Calculated properties

KNi2P (space group Pmmn) was studied in PBE, where its unit-cell volume (8 atoms) equals 156.2 Å³.
Hf2TiTe3H6 (space group #8) was studied in vdW-DF-C09, where its unit-cell volume equals 313.5 Å³ and its number of atoms in the cell equals 24.